Zr2ZnSb3 (P-4m2, no. 115); r²SCAN; bulk modulus B 94 GPa
HfZrIn2 (P4/mmm, no. 123); r²SCAN; bulk modulus B 103 GPa
Sr4Mg3Ag2 (C2/m, no. 12); r²SCAN; bulk modulus B 22 GPa
palladium; PBEsol; bulk modulus B 208 GPa [experiment: bulk modulus = 189 GPa (isothermal)]
Ag4Al (Immm); PET-MAD-S 1.6 (machine-learned potential); bulk modulus B 84 GPa
Ba2AgBi3 (Pmm2, no. 25); r2SCAN+rVV10; bulk modulus B 36 GPa
Ba2Pd3P3 (Immm, no. 71); PBEsol; bulk modulus B 96 GPa
Ba5Hf3C2O10 (Pmma, no. 51); r²SCAN; bulk modulus B 94 GPa
Cs2CaS2 (Ibam, no. 72); PBEsol; bulk modulus B 20 GPa
Fe2Co3Ge (P-3m1, no. 164); r²SCAN; bulk modulus B 206 GPa
Cu (Fm-3m); LDA; bulk modulus B 190 GPa [experiment: bulk modulus = 137 GPa (300 K)]
Ta5W2 (R-3m); r²SCAN; bulk modulus B 230 GPa